{"compound": "CdI2-type MgBr2", "space_group": "P-3m1", "method": "PBE+D3(BJ)", "unit cell volume [Å³]": 79.25, "number of atoms in the cell": 3, "volume per atom [Å³]": 26.42}